- BiIrSb (P21/c, monoclinic): r²SCAN total solar absorptance of an opaque surface 48 %, VLT (10 nm film) 19 %, spectral width of the hyperbolic regime 0.00 eV, avg. Im ε_inter for λ from 800 to 2500 nm 26